Simulation summary

* monoclinic BaSiS3 in P2_1/c: r2SCAN+rVV10 total spin moment 0.00 μB/formula unit
* La5Pd2Bi in I4/mcm: r2SCAN total spin moment 0.93 μB/formula unit
* Ru2Co2Ni in R3m: r2SCAN (remark: another spin order may be lower) total spin moment 4.70 μB/formula unit
* monoclinic IrP2 (iridium diphosphide) in P2_1/c: r2SCAN total spin moment 0.00 μB/formula unit
* cubic SrO (strontia) in Pm-3m: r2SCAN+rVV10 total spin moment 0.00 μB/formula unit
* monoclinic MnFeP (manganese iron phosphide) in Pm: r2SCAN total spin moment 0.00 μB/formula unit
* monoclinic Cu3I2Cl in C2/m: HSE06+D3 total spin moment 0.00 μB/formula unit
* cubic Sr2MnGeO6 in Fm-3m: r2SCAN+U total spin moment 0.00 μB/formula unit
* NiPd5 in Cmmm: LDA total spin moment 2.08 μB/formula unit
* triclinic ZnNi9O10 (zinc nickel oxide) in P-1: r2SCAN+U total spin moment 2.0 μB/formula unit
* tetragonal V2OsSi2 (vanadium osmium silicide) in P4/mbm: r2SCAN total spin moment 0.00 μB/formula unit
* orthorhombic GaTaO4 (gallium tantalate) in Pnc2: r2SCANh total spin moment 0.00 μB/formula unit